Computed values

## TaW2Ti2 (I4/mmm), on the lattice of TaW2Mo2
BEEF-vdW results
density of states N(E) averaged over approximately EF ± 0.2 eV: 1.376 states/eV per atom